DFT results

r²SCAN predicts that WPtCu [P4/nmm, No. 129] (+1% (110) biaxial strain) has a density of states within about 0.2 eV of the Fermi level of 0.439 states/eV per atom, an energy relative to the unstrained cell of 2.119 meV/atom and a mean in-plane stress, positive in tension of 2.321 GPa. r²SCAN gives CsCdHfF7 [Cmcm, No. 63] an electron density of states mass of 0.58 m_e, an effective density of conduction states at 300 K of 1.1e+19 per cm³, a distance to the next conduction band of 0.83 eV, a hole mass of 10 m_e, a hole density of states mass of 19 m_e and an effective density of valence states at 300 K of 2.1e+21 per cm³.